First-principles data

| compound | space group | theory | result |
|---|---|---|---|
| TlPO3 | P-42_1c | r2SCAN | effective mass of holes in the a–b plane 1.2 m0; hole effective mass along [001] 3.7 m0 |
| GaCd2KO4 | I-42m | r2SCAN | effective mass of holes in the a–b plane 1.7 m0; hole effective mass along [001] 1.3 m0 |
| K4Y3BiO8 | R-3m | r2SCAN | effective mass of holes in the a–b plane 1.3 m0; hole effective mass along [001] 11 m0 |
| PdScF6 | P-1 | r2SCAN | effective mass of holes at an angle of 22° to [1−10] 8.2 m0; m_h at 5° to [001] 24 m0 |